Computed values

When CrB-type YSi (space group Cmcm) is calculated with LDA, the volume of the unit cell (8 atoms) is 164.6 Å³ and the volume per atom is 20.57 Å³.
We ran r²SCAN on orthorhombic B10PtSr2 (space group Pbam, orthorhombic) and found that its volume of the unit cell is 286.3 Å³ and its number of formula units Z is 2.
When ZrTiSiGe (space group Pmmm) is calculated with GGA-PBE, the volume of the unit cell is 68.89 Å³ and the number of formula units Z is 1.
We ran HSE on monoclinic wolframite-type CuWO4 (space group P2/c) (remark: not the ground state) and found that its volume of the unit cell (Z = 2) is 131.8 Å³ and its volume per atom is 10.98 Å³.
When monoclinic PdTe4 (space group C2/c, monoclinic) is calculated with r2SCAN+rVV10, the volume of the unit cell (Z = 4) is 610.4 Å³.
When monoclinic C3Ca7F8N6 (space group P21/m, monoclinic) is calculated with r2SCANh, the volume of the unit cell is 670.6 Å³ and the number of atoms in the cell is 48.
We ran r²SCAN on cubic perovskite O3PbSn and found that its volume of the unit cell is 67.69 Å³ and its number of formula units Z is 1.
When tetragonal Br (space group I4/mmm, tetragonal) is calculated with LDA, the volume of the unit cell is 52.77 Å³, the number of atoms in the cell is 2 and the volume per atom is 26.39 Å³.
When monoclinic C2NbTa3 (space group Pm, monoclinic) is calculated with GGA-PBEsol, the volume of the unit cell is 82.00 Å³ and the number of formula units Z is 1.
We ran MACE-MPA-0 (machine-learned potential) on hexagonal close-packed Al and found that its volume of the unit cell is 32.92 Å³, its number of atoms in the cell is 2 and its volume per atom is 16.46 Å³.
We ran r2SCAN+rVV10 on monoclinic CaO3Sn (space group C2/m, monoclinic) and found that its volume of the unit cell is 270.9 Å³, its number of formula units Z is 4 and its volume per atom is 13.54 Å³.
When tetragonal La2Pd3Pt9Sb2 (space group I4/mmm, tetragonal) is calculated with GGA-PBEsol, the volume of the unit cell is 548.4 Å³ and the number of atoms in the cell is 32.